Calculated properties

* hexagonal MnCuS2 (space group P63/mmc, hexagonal): PBEsol+SOC (remark: another spin order may be lower) total magnetic moment 2.06 μB per formula unit
* triclinic ZrTeSe2 (space group P-1, triclinic): r2SCAN+rVV10 total spin moment 0.00 μB per formula unit
* tetragonal Al3CoRh2 (space group P4/mmm, tetragonal): DFT (r2SCAN) magnetic moment 0.46 μB/formula unit
* GdCoAl2 (space group Cmmm): optPBE-vdW (remark: another spin order may be lower) total spin moment per formula unit 7.13 μB
* MoTe2 (space group Pa-3): WC (remark: another spin order may be lower) total magnetization 2.00 μB per formula unit
* monoclinic Al2CdSiP4 (space group Pc, monoclinic): DFT (r2SCAN) magnetic moment per formula unit 0.00 μB
* rhombohedral vanadium trichloride (space group R-3, rhombohedral): hybrid DFT (HSE06) (remark: not the ground state) total spin moment per formula unit 0.00 μB
* trigonal FeMnGe (space group P-3m1, trigonal): DFT (r2SCAN) total magnetization 1.67 μB per formula unit